{"formula": "trigonal Bi8Se", "sg": "P-3m1", "xc": "r2SCAN+rVV10", "magnetic moment [μB per atom]": 0.00}
{"formula": "monoclinic CsAg2BrCl2", "sg": "P21/m", "xc": "HSE06", "calculated energy band gap [eV]": 3.30}
{"formula": "tetragonal BaPdCm2O5", "sg": "P4/mbm", "xc": "r2SCAN", "me* (DOS) [m_0]": 13, "conduction band effective density of states Nc at 300 K [per cm³]": 1.2e+21, "ΔE to next CB (same spin) [eV]": 0.00, "valence-band hole effective mass [m_0]": 2.4, "hole DOS effective mass [m_0]": 4.9, "Nv at 300 K [per cm³]": 2.7e+20}
{"formula": "orthorhombic RbKCl2F2", "sg": "Cmcm", "xc": "r2SCAN", "formation energy [eV atom⁻¹]": -2.00}
{"formula": "La2CdO2S2", "sg": "P42/nmc", "xc": "r2SCAN", "me* (DOS) [m_0]": 0.50, "conduction band effective density of states Nc at 300 K [per cm³]": 8.8e+18, "energy distance from the lowest conduction band to the next [eV]": 0.01, "valence-band hole effective mass [m_0]": 1.3, "hole DOS effective mass [m_0]": 2.4, "Nv at 300 K [per cm³]": 9.2e+19}
{"formula": "rhombohedral Zn2GaSbO6", "sg": "R3", "case": "T/K = 600", "xc": "r2SCAN", "lattice thermal conductivity κL [W m-1 K-1]": 3.6, "isotopically pure lattice thermal conductivity [W m-1 K-1]": 3.6, "phonon thermal conductivity for a grain size of 100 nm [W m-1 K-1]": 2.8, "phonon thermal diffusivity [mm²/s]": 0.97, "heat capacity at constant volume (Cv) [MJ/(m³ K)]": 3.68, "anharmonic phonon linewidth as a percentage of phonon frequency (weighted by heat capacity)": 5.4}
{"formula": "cubic CdTe (100)/cubic AgI (100) heterostructure, coincidence cell 2", "xc": "r2SCAN+rVV10 with HSE06 band edges", "remark": "not checked against measurements", "Ev(film) - Ev(substrate) [eV]": -0.06, "Ec(film) - Ec(substrate) [eV]": -1.05}
{"formula": "tetragonal Li2ZnBr4", "sg": "I-4", "xc": "PBEsol", "static k value": 5.2}
{"formula": "Mo3Mn2C", "sg": "P4132", "xc": "r2SCAN", "maximum local moment m_max [μB]": 3.42, "spontaneous magnetization [T]": 0.00, "magnitude of the spin polarization at the Fermi level [%]": 0.00, "energy change from FM to the most stable non-FM ordering [meV per magnetic atom]": -144}
{"formula": "orthorhombic Fe5Sn", "sg": "Cmmm", "xc": "TM", "calculated energy band gap [eV]": 0.00}
{"formula": "cubic Cs3Sb", "xc": "r2SCAN+rVV10 and r2SCAN", "strongest infrared line wavenumber [1/cm]": 46, "IIR of the strongest band [km/mol]": 170, "combined IR intensity of all vibrational modes [km/mol]": 314, "highest polar longitudinal optical phonon frequency [1/cm]": 94}
{"formula": "hexagonal Ni2NbAl", "sg": "P63/mmc", "xc": "r2SCAN", "L*": 81, "colour parameter a*": -1, "b* value": 4, "colour coordinate C* (CIELAB)": 4}